- Ni2Ge3O8 in C2/m: r2SCAN+U (remark: without scattering by spins) lattice thermal conductivity along the a axis at 300 K from the Boltzmann transport equation with r2SCAN+U 13.69 W m-1 K-1, lattice thermal conductivity along the b axis at 300 K (BTE, r2SCAN+U) 18.98 W m-1 K-1, r²SCAN+U Boltzmann transport lattice thermal conductivity κ$_{lat}$ along [001] at 300 K 22.58 W m-1 K-1, maximum directional κ$_L$ at 300 K from the r2SCAN+U phonon Boltzmann transport equation 22.96 W m-1 K-1, κ$_l$,avg (300 K, isotopically pure, BTE, r²SCAN+U) 18.91 W m-1 K-1